First-principles data

formula & space group & case & method & average κ$_L$ at 300 K (MLIP, BTE) [W/m-K] & lattice thermal conductivity along the most conductive direction at 300 K from the Boltzmann transport equation with a machine-learned potential [W/m-K] & lattice thermal conductivity along the least conductive direction at 300 K (BTE, machine-learned potential) [W/m-K] & highest-to-lowest directional ratio of lattice thermal conductivity κ$_l$ at 300 K obtained by solving the BTE with a machine learning potential (MLP) & mean lattice contribution to the thermal conductivity at 300 K with all elements monoisotopic (Boltzmann equation, machine-learnt potential) [W/m-K] & MLIP-predicted mean relative line width of the phonon modes at 300 K from the Peierls-Boltzmann equation [%] \\
\hline
trigonal Be2 Cs1 I5 & P31m, No. 157 & temperature: 300 & Boltzmann equation in PET-MAD, on a structure that the potential relaxed and DFT didn't & 0.52 & 0.68 & 0.21 & 3.16 & 0.52 & 4.10 \\
hexagonal Bi4 Mg1 O13 Si3 & P6$_3$, No. 173 & temperature: 300 & Boltzmann equation in PET-MAD, on a structure that the potential relaxed and DFT didn't & 1.14 & 1.28 & 1.08 & 1.18 & 1.15 & 4.85 \\
orthorhombic Mg3 S4 Zn1 & Pmn2$_1$, No. 31 & temperature: 300 & Boltzmann equation in PET-MAD, on a structure that the potential relaxed and DFT didn't & 15.30 & 16.12 & 13.83 & 1.17 & 16.06 & 0.73 \\
trigonal Ba1 Bi2 O6 & P-31m, No. 162 & temperature: 300 & Boltzmann equation in PET-MAD, on a structure that the potential relaxed and DFT didn't & 4.31 & 5.19 & 2.54 & 2.05 & 4.32 & 1.31 \\